Hf1 O4 Ti1 (P-4m2) / r2SCAN meta-GGA / unit cell volume (6 atoms): 62.34 Å³ / volume per atom: 10.39 Å³
wurtzite InP (P63mc) / MACE-MPA-0 (machine-learned potential) / unit cell volume: 106.7 Å³ / number of atoms in the cell: 4